Simulation summary

W5Ta (Cmmm), -3.6% uniaxial deformation along [001] / DFT-PBEsol (remark: without LO-TO splitting) / highest phonon wavenumber at q = 0 (without LO–TO splitting) 239 1/cm
AgZnGaSe3 (Cm) / DFT-r2SCAN (remark: without LO-TO splitting) / highest phonon wavenumber at q = 0 (without LO–TO splitting) 267 1/cm
Ra2H2Te (I4/mmm) / r2SCAN+rVV10 (remark: without LO-TO splitting) / highest phonon wavenumber at q = 0 (without LO–TO splitting) 795 1/cm
MgLa6Ge2S14 (P3) / DFT-r2SCAN (remark: without LO-TO splitting) / highest phonon wavenumber at q = 0 (without LO–TO splitting) 427 1/cm